Simulation summary

Crystal & Space group & Functional & Hull distance [meV atom⁻¹] & Cohesive energy (E_coh) [eV per atom] & Calculated density [g/cm^3] \\
\hline
BS2F3 & No. 15 & r2SCAN+rVV10 & 57 & 4.47 & 2.01 \\
Ag2TiF8 & No. 164 & r2SCAN & 70 & 3.89 & 4.51 \\
NaBaSeF & No. 129 & r2SCAN+rVV10 & 35 & 4.39 & 4.50 \\
K2Zr7Cl18 & No. 2 & r2SCAN+rVV10 & 34 & 4.59 & 3.40 \\